DFT results

MgGeP$_{2}$ (P$\bar{4}$m2) by DFT-r2SCAN -> ΔE relative to the I$\bar{4}$2d configuration 68.18 meV/atom
CuInS$_{2}$ (Fdd2), I-4 order by WC (remark: doubtful: it includes the strain energy of another functional's geometry) -> ΔE relative to the I$\bar{4}$2d configuration -0.002 meV/atom